First-principles data

Q: What does DFT-LDA give for Ba2BiInSe5 [Cmc21, No. 36]?
A: The volume of the conventional unit cell (36 atoms) is 1029 Å³.

Task: estimate the r2SCAN meta-GGA result for Sc4Ag2ZnAl [R-3m].
Answer: volume of the conventional unit cell (hexagonal axes) 470.1 Å³, number of formula units Z 3 and volume per atom 19.59 Å³

Task: estimate the r2SCAN meta-GGA result for V2Pt3 [I4/mmm, No. 139].
Answer: volume of the conventional unit cell 144.1 Å³ and number of formula units Z 2

Task: estimate the DFT (PBEsol) result for CaTiMn4Si4 [C2/m, No. 12].
Answer: volume of the conventional unit cell 283.8 Å³, number of formula units Z 2 and volume per atom 14.19 Å³

Task: estimate the PET-OMAD-S (machine-learned potential) result for SnGeSi4 [P-1].
Answer: volume of the conventional unit cell (Z = 2) 269.5 Å³

Q: What does DFT (PBEsol) give for Cs2CaMgF6 [Fm-3m, No. 225]?
A: The volume of the conventional unit cell (40 atoms) is 645.3 Å³.

Q: What does DFT-LDA give for SnMoO5 [Amm2, No. 38]?
A: The volume of the conventional unit cell (14 atoms) is 190.2 Å³ and the volume per atom is 13.59 Å³.

Q: What does r2SCAN meta-GGA give for wolframite indium niobate?
A: The volume of the conventional unit cell is 145.1 Å³ and the number of formula units Z is 2.

Q: What does DFT (PBEsol) give for ordered Sc0.75Al0.25N [C2/m, No. 12]?
A: The volume of the conventional unit cell is 167.8 Å³ and the number of atoms in the cell is 16.

Task: estimate the r2SCAN meta-GGA result for ZrTaOs2 [Pm-3m, No. 221].
Answer: volume of the conventional unit cell 266.9 Å³, number of formula units Z 4 and volume per atom 16.68 Å³

Task: estimate the MEAM (force field) result for Co3Cu2 [R-3m, No. 166].
Answer: volume of the conventional unit cell (hexagonal axes) 172.2 Å³, number of formula units Z 3 and volume per atom 11.48 Å³

Task: estimate the r2SCAN meta-GGA result for Ag4Au8Sb [Pmm2, No. 25].
Answer: volume of the conventional unit cell (Z = 1) 244.9 Å³ and volume per atom 18.84 Å³